Calculated properties

compound; symmetry; functional; computed smallest direct band-gap energy E_g,dir [eV]
Li3SCl; R3c; HSE; 5.45
TaAu2CuTe4; P-42m; HSE; 1.83
CdFr4P2; R-3m; HSE; 1.27
ZnB2O4; C2; HSE; 6.04